First-principles data

We ran r2SCAN+rVV10 on ScPt3(111) covered by Cu(111), lattice match 3 and found that its work of separation is 3.60 J/m², its shortest distance across is 2.46 Å and its contact potential is 0.161 eV.